Calculated properties

Formula	Space group	Theory	Density ρ [g/cm³]	E_compound − E_competing phases [meV per atom]	Atomisation energy per atom [eV atom⁻¹]	Density of states at the Fermi level [per eV per atom]
tetragonal BaBe4As3	P4/mmm, No. 123	r2SCAN	4.76	147	3.62	0.15